First-principles data

## Al3NPAs (Cm)
DFT (PBEsol) results
conventional cell volume: 414.8 Å³
number of atoms in the cell: 24
volume per atom: 17.29 Å³

## Ag5F4I (I4/m, #87)
DFT (PBEsol) results
conventional cell volume (20 atoms): 333.8 Å³

## Au3In (P4/mmm, #123)
r2SCAN meta-GGA results
conventional cell volume (4 atoms): 75.77 Å³

## Rb2Sc2F4Br3Cl (I4mm, #107)
DFT (PBEsol) results
conventional cell volume: 581.8 Å³
number of formula units Z: 2

## Cd5Zn3S7Te (Cm, #8)
PET-OMat-S (machine-learned potential) results
conventional cell volume: 795.6 Å³
number of formula units Z: 2

## Mo2As3 (C2/m, #12)
PET-OMat-S (machine-learned potential) results
conventional cell volume: 352.3 Å³
number of formula units Z: 4
volume per atom: 17.62 Å³

## KTl2BiBr6 (R3, #146)
r²SCAN+rVV10 results
conventional cell volume (hexagonal axes, Z = 3): 1115 Å³

## Sr4PdGa3 (Pmm2, #25)
r2SCAN meta-GGA results
conventional cell volume (8 atoms): 242.7 Å³
volume per atom: 30.34 Å³